## Ag2HgSiTe4 (I-4)
r2SCAN+rVV10 results
compression modulus: 47 GPa

## Ba2MgMo4O10(SeO3)4 (P1)
r2SCAN+U results
compression modulus: 48 GPa

## Y3Co2In (P4/mmm)
r2SCAN meta-GGA results
compression modulus: 69 GPa

## AlB2-type HfB2 (P6/mmm)
vdW-DF2 results
compression modulus: 232 GPa
measured: bulk modulus = 222 GPa